Within r²SCAN, KHgBC₄N₄ (space group P2₁/c, no. 14) is found to have a number of 2p electrons per carbon atom in filled states of 2.5, an occupied C 2p band centre relative to the VBM of -3.60 eV, a number of 2p electrons per nitrogen atom in filled states of 3.6 and an occupied N 2p band centre relative to the VBM of -2.76 eV.
Within r²SCAN, Mo₃V₈Ti (space group P3m1, no. 156) is found to have a number of 3d electrons per titanium atom in filled states of 2.8, a centre of gravity of the occupied Ti 3d states with respect to the Fermi energy of -1.30 eV, a number of 3d electrons per vanadium atom in filled states of 4.0, a centre of gravity of the occupied V 3d states with respect to the Fermi energy of -1.60 eV, a number of 4d electrons per molybdenum atom in filled states of 5.3 and a centre of gravity of the occupied Mo 4d states with respect to the Fermi energy of -2.05 eV.
Rh₅Zr₄Mg (space group P4/mmm, no. 123) was studied in r²SCAN, where its number of 4d electrons per zirconium atom in filled states equals 2.9, its centre of gravity of the occupied Zr 4d states with respect to the Fermi energy equals -3.16 eV, its number of 4d electrons per rhodium atom in filled states equals 8.4 and its centre of gravity of the occupied Rh 4d states with respect to the Fermi energy equals -3.17 eV.
Sn₂Rh₂La (space group P4/nmm, no. 129) was studied in r²SCAN, where its number of 5s electrons per tin atom in filled states equals 1.3, its centre of gravity of the occupied Sn 5s states with respect to the Fermi energy equals -7.88 eV, its number of 5p electrons per tin atom in filled states equals 2.6 and its centre of gravity of the occupied Sn 5p states with respect to the Fermi energy equals -3.05 eV.
Rb2Pu(BO3)2 (space group R-3m) was studied in r²SCAN+U, where its number of 2p electrons per boron atom in filled states equals 1.0, its occupied B 2p band centre relative to the VBM equals -4.75 eV, its number of 2p electrons per oxygen atom in filled states equals 4.9 and its occupied O 2p band centre relative to the VBM equals -3.14 eV.
Ir₂NbMg₂ (space group Cmmm, no. 65) was studied in r²SCAN, where its number of 4d electrons per niobium atom in filled states equals 4.1, its centre of gravity of the occupied Nb 4d states with respect to the Fermi energy equals -3.29 eV, its number of 5d electrons per iridium atom in filled states equals 8.2 and its centre of gravity of the occupied Ir 5d states with respect to the Fermi energy equals -3.09 eV.
In₂FeTi₆ (space group Amm2, no. 38) was studied in r²SCAN, where its number of 5p electrons per indium atom in filled states equals 2.7 and its centre of gravity of the occupied In 5p states with respect to the Fermi energy equals -2.25 eV.
Within r²SCAN, Pd₆ScY (space group P4/mmm, no. 123) is found to have a number of 4d electrons per yttrium atom in filled states of 2.0, a centre of gravity of the occupied Y 4d states with respect to the Fermi energy of -2.77 eV, a number of 3d electrons per scandium atom in filled states of 1.7, a centre of gravity of the occupied Sc 3d states with respect to the Fermi energy of -2.58 eV, a number of 4d electrons per palladium atom in filled states of 9.4 and a centre of gravity of the occupied Pd 4d states with respect to the Fermi energy of -2.62 eV.
Sr9In4 (space group I4/m) was studied in r²SCAN, where its number of 5s electrons per indium atom in filled states equals 1.7, its centre of gravity of the occupied In 5s states with respect to the Fermi energy equals -4.99 eV, its number of 5p electrons per indium atom in filled states equals 3.5 and its centre of gravity of the occupied In 5p states with respect to the Fermi energy equals -0.79 eV.
C₈H₅ClN₄ (space group P1̄, no. 2) was studied in r²SCAN+rVV10, where its number of 2p electrons per carbon atom in filled states equals 2.6, its occupied C 2p band centre relative to the VBM equals -5.45 eV, its number of 1s electrons per hydrogen atom in filled states equals 0.7, its occupied H 1s band centre relative to the VBM equals -6.13 eV, its number of 2p electrons per nitrogen atom in filled states equals 3.7 and its occupied N 2p band centre relative to the VBM equals -3.86 eV.
InY₂La (space group Immm, no. 71) was studied in r²SCAN, where its number of 5d electrons per lanthanum atom in filled states equals 2.3, its centre of gravity of the occupied La 5d states with respect to the Fermi energy equals -1.16 eV, its number of 4f electrons per lanthanum atom in filled states equals 0.1, its centre of gravity of the occupied La 4f states with respect to the Fermi energy equals -0.76 eV, its number of 4d electrons per yttrium atom in filled states equals 1.9 and its centre of gravity of the occupied Y 4d states with respect to the Fermi energy equals -0.98 eV.
ZnMg₂Tl₃F₉ (space group P3̄m1, no. 164) was studied in r²SCAN, where its number of 2p electrons per fluorine atom in filled states equals 5.7 and its occupied F 2p band centre relative to the VBM equals -3.26 eV.
Al₃Mo₂Sc₄C₃ (space group C2/c, no. 15) was studied in r²SCAN, where its number of 3d electrons per scandium atom in filled states equals 1.8, its centre of gravity of the occupied Sc 3d states with respect to the Fermi energy equals -2.19 eV, its number of 4d electrons per molybdenum atom in filled states equals 5.1, its centre of gravity of the occupied Mo 4d states with respect to the Fermi energy equals -2.90 eV, its number of 3p electrons per aluminum atom in filled states equals 2.3 and its centre of gravity of the occupied Al 3p states with respect to the Fermi energy equals -2.44 eV.
Ga₃O₃N (space group Pm, no. 6) was studied in r²SCAN, where its number of 2p electrons per nitrogen atom in filled states equals 4.4 and its occupied N 2p band centre relative to the VBM equals -2.01 eV.
Within r²SCAN, V12ZnGa3 (space group Pmmm) is found to have a number of 4p electrons per gallium atom in filled states of 2.7 and a centre of gravity of the occupied Ga 4p states with respect to the Fermi energy of -2.92 eV.
Zr₂USr₃N₆ (space group C2/m, no. 12) was studied in r²SCAN, where its number of 6d electrons per uranium atom in filled states equals 1.9, its centre of gravity of the occupied U 6d states with respect to the Fermi energy equals -4.34 eV, its number of 5f electrons per uranium atom in filled states equals 2.7, its centre of gravity of the occupied U 5f states with respect to the Fermi energy equals -2.15 eV, its number of 4d electrons per zirconium atom in filled states equals 2.1 and its centre of gravity of the occupied Zr 4d states with respect to the Fermi energy equals -3.92 eV.